r2SCAN+rVV10 gives K2YGaCl6 (No. 146) a calculated band gap of 3.98 eV.

r2SCAN+U+rVV10 gives Rb2NaVI6 (C2/m) a net moment of 0.20 μB/atom.

DFT (r2SCAN) predicts that the (0001) surface plane of Hf5Al3N (No. 193) (top layer 2 Hf (out of Hf2N), then Hf3Al3 and, on the other side, top layer N (out of Hf2N), then Hf3Al3) has a mean surface energy of 2.11 J/m² and a mean tensile surface stress averaged over directions of 0.8 N/m.

OFR2 predicts that Fe2MnSi (No. 225) (remark: in its own antiferromagnetic order) has a net moment of 0.00 μB/atom. In the lab, Fe2MnSi (Fm-3m) shows a saturation moment per atom of 0.583 μB (L2_1).